Simulation summary

| Formula | Symmetry | Theory | Result |
|---|---|---|---|
| orthorhombic Cr₄AlB₄ | Immm | r²SCAN | cell volume V 159.1 Å³; number of atoms in the cell 18 |
| orthorhombic KNa₂CrO₄ | I222 | r2SCAN+U | cell volume V (16 atoms) 236.3 Å³; volume per atom 14.77 Å³ |
| tetragonal Pd₄Be₃ | I4/mmm | r²SCAN | cell volume V 163.1 Å³; number of formula units Z 2 |
| trigonal ordered LaPtSb₀.₅P₀.₅ | P3m1 | AM05 | cell volume V (6 atoms) 136.0 Å³; volume per atom 22.67 Å³ |
| hexagonal Ba₂La₂NiAs₄ | P6₃/mmc | r²SCAN | cell volume V 528.8 Å³; number of formula units Z 2; volume per atom 29.38 Å³ |
| CoAs2O6 | P-31m | r2SCAN+U | cell volume V (9 atoms) 89.46 Å³ |
| MgSbSe2I | C2/m | r²SCAN | cell volume V 568.7 Å³; number of atoms in the cell 20 |
| Rb2LaBiTe4 | P2/m | vdW-DF3-opt1 | cell volume V (Z = 1) 308.6 Å³; volume per atom 38.58 Å³ |
| trigonal Ge₂Sn₃S₆Se₄ | P3m1 | rev-vdW-DF2 | cell volume V 344.5 Å³; number of formula units Z 1; volume per atom 22.97 Å³ |
| orthorhombic NaSc(SeO₃)₂ | Pnma | r2SCAN+D4 | cell volume V (40 atoms) 564.0 Å³ |
| delafossite CuScO2 | R-3m | GGA-PBEsol | cell volume V (hexagonal axes) 151.3 Å³; number of formula units Z 3 |
| defect chalcopyrite HgIn₂Te₄ | I4̄ | PBEsol+D3 | cell volume V (Z = 2) 465.9 Å³ |